{"formula": "Mg₃Rh₃In₂", "sg": "Pmmm, orthorhombic", "xc": "r²SCAN", "field gradient Vzz (In) [×10²¹ V/m²]": -3.22, "field gradient's asymmetry (In)": 0.38, "quadrupole coupling size (In) [MHz]": 60.1, "highest NQR line (In) [MHz]": 9.90}